Calculated properties

HSE06 run on TiNiAl5 [P4/mmm] finished: unit-cell volume = 106.4 Å³, number of atoms in the cell = 7
PET-MAD-S 1.6 (machine-learned potential) run on IrRh₂ [I4₁/amd] finished: unit-cell volume = 333.4 Å³, number of atoms in the cell = 24
PBE run on NiSc₃ [P6₃22] finished: unit-cell volume = 181.5 Å³, number of formula units Z = 2, volume per atom = 22.69 Å³
PET-OMAD-S (machine-learned potential) run on PdRh₂Sn [I4/mmm] finished: unit-cell volume (8 atoms) = 121.0 Å³